DFT results

| formula | symmetry | system | method | remark | result |
|---|---|---|---|---|---|
| alpha-IrSn4 | - | dilute Mn solute | DFT (r2SCAN) | it replaces Sn | heat of solution ΔH_sol at the solubility limit 0.04 eV; ΔV on adding the solute -5.9 Å³ per solute atom; magnetic moment m of the solute 4.3 μB |
| CdBe2O3 | #167 | - | DFT (r2SCAN) | - | ΔEf -2.17 eV atom⁻¹ |
| ZrVSi | P4/nmm | - | HISS+SOC | - | DOS within ~0.2 eV of EF 0.317 states/eV per atom |
| V3PtBe8 | #156 | - | DFT (r2SCAN) | - | interband part of Im ε(ω) at a photon energy of 3 eV 20; interband part of Im ε(ω) at a photon energy of 5 eV 7.4 |
| RhCu12Ga3(114) | #123 | slab: large | RPBE | - | RPBE ΔE_ads(*H) -0.41 eV; RPBE Ead(CH3) 1.05 eV; E_ads(H) − E_ads(CH3) (RPBE) -1.46 eV |
| LaCo4B | P6/mmm | - | DFT (r2SCAN) | - | plasma frequency 3.04 eV; √⟨v_F²⟩ 2.91 ×10⁵ m/s; ρλ 18.5 ×10⁻¹⁶ Ω m²; minimum plasma frequency 2.55 eV; largest principal value of ωp 3.83 eV; figure of merit ρλ along the optimal transport axis 15.4 ×10⁻¹⁶ Ω m² |
| C14 Laves phase KAu2 | P63/mmc | - | DFT (r2SCAN) | - | PDOS(EF) of gold 5d orbitals per eV per atom of Au 0.056 |
| ZrSi2 (010) deposited on In2S3 (001) | - | - | r²SCAN+rVV10 | - | closest atomic contact across the interface 2.75 angstrom |
| C16H15N3 | #2 | - | G0W0 with the Bethe-Salpeter equation (from r²SCAN) | - | calculated optical energy gap from BSE on top of G0W0 3.14 eV; lowest zero-momentum exciton energy EX (G0W0/BSE) 3.14 eV; calculated exciton binding energy Eb accounted for in the optical band gap 1.15 eV; first singlet exciton binding energy using G0W0 levels 1.15 eV |
| C10H6CaN4O4 | #141 | - | r²SCAN+rVV10 | - | ΔEf -0.51 eV atom⁻¹ |
| AcTiTaO6 | #5 | - | DFT (r2SCAN) | - | distance to the convex hull 0.0 meV per atom; atomisation energy per atom 7.17 eV atom⁻¹; ρ 7.35 g/cm3; formation energy E_f calculated with spin–orbit coupling (SOC) -3.480 eV atom⁻¹ |
| delafossite ScCuO2 | #166 | -1.2% uniaxial strain parallel to [0001] | PET-MAD-S 1.6 (machine-learned potential) | - | E_strained − E_unstrained 1.927 meV per atom; uniaxial stress (tension positive) -4.045 GPa |